Calculated properties

compound & space group & system & functional & workfunction [eV] \\
\hline
Ti5Ge2N8 & #166 & (0001) surface plane & DFT (r2SCAN) & 5.37 \\